CaMg2Zn6 [P6/mmm]
functional: DFT (r2SCAN)
interband imaginary permittivity ε″ at 3 eV: 8.2
interband imaginary permittivity ε″ at 5 eV: 3.6

Pt4Si4Sr [I4/m]
functional: DFT (r2SCAN)
interband imaginary permittivity ε″ at 3 eV: 19
interband imaginary permittivity ε″ at 5 eV: 7.8

Ag2Au8Bi [C2/m]
functional: DFT (r2SCAN)
interband imaginary permittivity ε″ at 0.5 eV: 109
interband imaginary permittivity ε″ at 0.75 eV: 77
interband imaginary permittivity ε″ at 1 eV: 50
interband imaginary permittivity ε″ at 1.25 eV: 37
interband imaginary permittivity ε″ at 1.5 eV: 23
interband imaginary permittivity ε″ at 2 eV: 11

Ir3Mg2Zn6 [C2/m]
functional: DFT (r2SCAN)
interband imaginary permittivity ε″ at 0.5 eV: 69
interband imaginary permittivity ε″ at 0.75 eV: 39
interband imaginary permittivity ε″ at 1 eV: 33
interband imaginary permittivity ε″ at 1.25 eV: 24
interband imaginary permittivity ε″ at 1.5 eV: 18
interband imaginary permittivity ε″ at 2 eV: 13

BaPd2SrTl4 [Amm2]
functional: DFT (r2SCAN)
interband imaginary permittivity ε″ at 3 eV: 12
interband imaginary permittivity ε″ at 5 eV: 3.8

Ti4BN2 [Cmcm]
functional: DFT (r2SCAN)
interband imaginary permittivity ε″ at 3 eV: 14
interband imaginary permittivity ε″ at 5 eV: 8.8

Sc2SbSe [R-3m]
functional: DFT (r2SCAN)
interband imaginary permittivity ε″ at 3 eV: 10
interband imaginary permittivity ε″ at 5 eV: 7.5

Ca2GePd4Si3 [P-4m2]
functional: DFT (r2SCAN)
interband imaginary permittivity ε″ at 0.5 eV: 44
interband imaginary permittivity ε″ at 0.75 eV: 61
interband imaginary permittivity ε″ at 1 eV: 37
interband imaginary permittivity ε″ at 1.25 eV: 32
interband imaginary permittivity ε″ at 1.5 eV: 21
interband imaginary permittivity ε″ at 2 eV: 9.5

La3NiPt2ZnSn2 [Amm2]
functional: DFT (r2SCAN)
interband imaginary permittivity ε″ at 3 eV: 13
interband imaginary permittivity ε″ at 5 eV: 8.0

Ac2LaP4Th [P2/m]
functional: r2SCAN+rVV10
interband imaginary permittivity ε″ at 3 eV: 6.2
interband imaginary permittivity ε″ at 5 eV: 8.5

InLa3Rh8 [R3m]
functional: DFT (r2SCAN)
interband imaginary permittivity ε″ at 0.5 eV: 83
interband imaginary permittivity ε″ at 0.75 eV: 60
interband imaginary permittivity ε″ at 1 eV: 54
interband imaginary permittivity ε″ at 1.25 eV: 43
interband imaginary permittivity ε″ at 1.5 eV: 39
interband imaginary permittivity ε″ at 2 eV: 25

Sr2Ag5Zn5 [Pmmm]
functional: DFT (r2SCAN)
interband imaginary permittivity ε″ at 0.5 eV: 71
interband imaginary permittivity ε″ at 0.75 eV: 44
interband imaginary permittivity ε″ at 1 eV: 27
interband imaginary permittivity ε″ at 1.25 eV: 16
interband imaginary permittivity ε″ at 1.5 eV: 12
interband imaginary permittivity ε″ at 2 eV: 8.7

Pd2Pt3Zn4 [P-3m1]
functional: DFT (r2SCAN)
interband imaginary permittivity ε″ at 3 eV: 8.9
interband imaginary permittivity ε″ at 5 eV: 6.2

Ag2Al3Ba [P6/mmm]
functional: DFT (r2SCAN)
interband imaginary permittivity ε″ at 3 eV: 13
interband imaginary permittivity ε″ at 5 eV: 5.0

Rh5AgZn6 [Immm]
functional: DFT (r2SCAN)
interband imaginary permittivity ε″ at 0.5 eV: 51
interband imaginary permittivity ε″ at 0.75 eV: 23
interband imaginary permittivity ε″ at 1 eV: 18
interband imaginary permittivity ε″ at 1.25 eV: 17
interband imaginary permittivity ε″ at 1.5 eV: 18
interband imaginary permittivity ε″ at 2 eV: 19

AlLa [Pbcm]
functional: DFT (r2SCAN)
interband imaginary permittivity ε″ at 3 eV: 12
interband imaginary permittivity ε″ at 5 eV: 7.7